Task: estimate the r2SCAN+rVV10 result for Pm-3m ScPt3(110) on F-43m ZnSe(110).
Answer: minimum atom–atom distance between film and substrate 2.40 Å and interfacial dipole shift 0.198 eV

Task: estimate the r2SCAN+rVV10 result for I41/amd Sn(110) on Pnma LaYO3(001).
Answer: minimum atom–atom distance between film and substrate 2.12 Å

Task: estimate the r2SCAN+rVV10 result for B2 YAg(100)/spinel ZnCr2O4(100).
Answer: minimum atom–atom distance between film and substrate 2.11 Å and interfacial dipole shift -1.88 eV

Q: What does r2SCAN+rVV10 give for hexagonal NbSe2(0001)/cubic Si(111)?
A: The minimum atom–atom distance between film and substrate is 2.34 Å.

Task: estimate the r2SCAN+rVV10 result for SnSe(010) [Cmcm]/SiC(100) [F-43m], coincidence cell 2.
Answer: minimum atom–atom distance between film and substrate 2.18 Å and interfacial dipole shift -0.746 eV

Task: estimate the r2SCAN+rVV10 result for TaN(11-20) [P-6m2]/hexagonal CuS(0001).
Answer: minimum atom–atom distance between film and substrate 1.91 Å

Q: What does r2SCAN+rVV10 give for P63/mmc Mg(0001) on I-42d CuAlTe2(110)?
A: The minimum atom–atom distance between film and substrate is 2.60 Å and the interfacial dipole shift is -0.50 eV.

Q: What does r2SCAN+rVV10 give for orthorhombic AuSn4(001)/cubic K2PdCl6(111)?
A: The minimum atom–atom distance between film and substrate is 2.48 Å and the interfacial dipole shift is -1.74 eV.

Task: estimate the r2SCAN+rVV10 result for tetragonal VNi3(001)/orthorhombic RuSb2(101).
Answer: minimum atom–atom distance between film and substrate 2.42 Å and interfacial dipole shift 0.16 eV